Computed values

1. Rb6O(O2)2 [No. 148]: r²SCAN+rVV10 conventional cell volume (hexagonal axes) 730.9 Å³, number of formula units Z 3